DFT results

formula	space group	system	method	remark	result
Nb2TeBr3	P-1	(001) surface plane	r2SCAN+D4	-	γ_surf 0.1 J/m^2
half-Heusler ZrRhBi	-	-	r²SCAN	signs depend on the cell's orientation	piezoelectric coefficient e14 -0.58 C m⁻²
CoUSe3	Pnma	-	r²SCAN	-	total magnetic moment per atom 0.6 μ_B/atom
Cd2ZnTe2Se	Cmc21	at 300 K	r2SCAN+rVV10	-	single-grain lattice thermal conductivity κ_l (a axis, 100 nm grain) 1.6 W/(m·K); lattice thermal conductivity κ_L of an individual 100 nm crystallite along the b axis 1.7 W/(m·K); c-axis lattice thermal conductivity of a single 100 nm grain 1.8 W/(m·K)